Simulation summary

When InSmBa2Se5 [Cmc21] is calculated with r²SCAN+rVV10 (remark: 4f levels left out), the energy above hull is 0.0 meV/atom and the density is 5.73 g/cm³.
We ran DFT-r2SCAN on BaSn4(PO4)6 [R-3] and found that its energy above hull is 0.0 meV/atom, its cohesive energy is 5.30 eV/atom, its density is 4.13 g/cm³ and its formation energy with spin-orbit coupling is -2.335 eV/atom.
We ran r²SCAN+rVV10 on C19H11BrN2O3 [P-1] and found that its energy above hull is 298 meV/atom, its cohesive energy is 5.42 eV/atom and its density is 1.65 g/cm³.
We ran r²SCAN+rVV10 on cesium silver antimony bromide double perovskite and found that its energy above hull is 0.0 meV/atom, its cohesive energy is 2.88 eV/atom, its density is 4.69 g/cm³ and its formation energy with spin-orbit coupling is -1.236 eV/atom.
We ran DFT-r2SCAN on Tl3CaCd2F9 [P-3m1] and found that its energy above hull is 19 meV/atom, its cohesive energy is 3.81 eV/atom, its density is 6.71 g/cm³ and its formation energy with spin-orbit coupling is -2.546 eV/atom.
We ran r²SCAN+rVV10 on C8H12HgN2S2 [C2/c] and found that its energy above hull is 149 meV/atom, its cohesive energy is 4.34 eV/atom, its density is 2.62 g/cm³ and its formation energy with spin-orbit coupling is -0.089 eV/atom.
When NaSn2SbCl8 [P2/m] is calculated with r²SCAN+rVV10, the energy above hull is 63 meV/atom, the cohesive energy is 3.05 eV/atom, the density is 3.21 g/cm³ and the formation energy with spin-orbit coupling is -1.265 eV/atom.
We ran r²SCAN+U on MgV2P2O8 [C2/c] and found that its energy above hull is 67 meV/atom and its density is 3.57 g/cm³.
We ran r²SCAN+rVV10 on Sn2InK2Cl7 [Imm2] and found that its energy above hull is 119 meV/atom, its cohesive energy is 3.19 eV/atom, its density is 2.81 g/cm³ and its formation energy with spin-orbit coupling is -1.464 eV/atom.
When PbTlPO4 [P21/m] is calculated with r²SCAN+rVV10, the energy above hull is 53 meV/atom, the cohesive energy is 4.81 eV/atom, the density is 6.75 g/cm³ and the formation energy with spin-orbit coupling is -1.827 eV/atom.
When Eu2BN2Br [R-3m] is calculated with DFT-r2SCAN, the energy above hull is 0.0 meV/atom, the cohesive energy is 5.17 eV/atom and the density is 5.64 g/cm³.
When C14H14Cl2N4Pb [P2/c] is calculated with r²SCAN+rVV10, the energy above hull is 223 meV/atom, the cohesive energy is 4.83 eV/atom, the density is 2.10 g/cm³ and the formation energy with spin-orbit coupling is -0.093 eV/atom.